Computed values

| Compound | Space group | Method | Result |
|---|---|---|---|
| yttrium zirconate pyrochlore | - | PBEsol | volume of the unit cell 1135 Å³; number of atoms in the cell 88; volume per atom 12.90 Å³ |
| CaFeRuGe2 | I-4m2 | PET-OMat-S (machine-learned potential) | volume of the conventional unit cell (Z = 2) 176.9 Å³; volume per atom 17.69 Å³ |